First-principles data

Within DFT-HSE06, ordered Hg0.5Zn0.5S (space group No. 160) is found to have a volume of the unit cell (hexagonal axes) of 274.1 Å³ and a number of atoms in the cell of 12.
Within rev-vdW-DF2, OsLaSi3 (space group No. 107) is found to have a volume of the unit cell (10 atoms) of 183.6 Å³ and a volume per atom of 18.36 Å³.
Within DFT-r2SCAN, PdLa2H2O2 (space group No. 139) is found to have a volume of the unit cell (Z = 2) of 224.0 Å³ and a volume per atom of 16.00 Å³.
GaIr (space group No. 62) was studied in DFT-PBEsol, where its volume of the unit cell (8 atoms) equals 117.4 Å³ and its volume per atom equals 14.67 Å³.
CuYTeS (space group No. 8) was studied in DFT-PBEsol, where its volume of the unit cell (Z = 4) equals 368.9 Å³.
Within r²SCANh, AgSbO3 (silver antimonate) (space group No. 12) is found to have a volume of the unit cell (Z = 4) of 280.8 Å³.
Within DFT (LDA), NiPdLaP2 (space group No. 119) is found to have a volume of the unit cell of 157.8 Å³ and a number of formula units Z of 2.
Within DFT-PBEsol, TaFeGe (space group Pnma) is found to have a volume of the unit cell of 164.9 Å³, a number of formula units Z of 4 and a volume per atom of 13.74 Å³.
AlBNAs (space group No. 25) was studied in DFT (LDA), where its volume of the unit cell equals 47.41 Å³ and its number of formula units Z equals 1.
La2UO6 (space group Cc) was studied in DFT-r2SCAN, where its volume of the unit cell (Z = 8) equals 1133 Å³.
Within RPBE, Pt3Li2B (space group No. 212) is found to have a volume of the unit cell of 325.4 Å³ and a number of formula units Z of 4.
ordered ZnSe0.5S0.5 (space group No. 26) was studied in DFT-r2SCAN, where its volume of the unit cell (8 atoms) equals 168.8 Å³.
TiHf2SiGe (space group No. 26) was studied in DFT-HSE06, where its volume of the unit cell equals 175.0 Å³ and its number of atoms in the cell equals 10.
Within r²SCAN+rVV10, IrP3O9 (space group P-1) is found to have a volume of the unit cell of 347.4 Å³ and a number of formula units Z of 2.
Within DFT-PBE, Pb5S4Te (space group No. 2) is found to have a volume of the unit cell of 287.0 Å³ and a number of formula units Z of 1.
Within PET-OMAD-S (machine-learned potential), M'-lutetium tantalate (space group No. 13) (remark: doubtful: this method may have relaxed the cell to another structure than the given one) is found to have a volume of the unit cell of 149.6 Å³, a number of formula units Z of 2 and a volume per atom of 12.46 Å³.
PtRu7W2 (space group No. 156) was studied in DFT-HSE06, where its volume of the unit cell equals 139.3 Å³ and its number of atoms in the cell equals 10.
SnCuMg (space group No. 216) was studied in MS2, where its volume of the unit cell (Z = 4) equals 232.6 Å³.
Ga3AlS2Se4 (space group No. 8) was studied in DFT-PBEsol, where its volume of the unit cell equals 541.3 Å³ and its number of formula units Z equals 2.
Within DFT-r2SCAN, HfSrGe2O6 (space group No. 216) is found to have a volume of the unit cell of 482.9 Å³ and a number of formula units Z of 4.
Al2GaSbAs2 (space group No. 44) was studied in DFT (LDA), where its volume of the unit cell equals 289.6 Å³ and its number of formula units Z equals 2.
RbTlBr3 (space group Fm-3m) was studied in HSEsol, where its volume of the unit cell equals 1524 Å³ and its number of atoms in the cell equals 40.
Within DFT-r2SCAN, CoAgSe2 (space group No. 166) is found to have a volume of the unit cell (hexagonal axes, 12 atoms) of 240.7 Å³ and a volume per atom of 20.06 Å³.
Within DFT-r2SCAN, Ni6Zr3Si2 (space group No. 229) is found to have a volume of the unit cell (44 atoms) of 600.2 Å³ and a volume per atom of 13.64 Å³.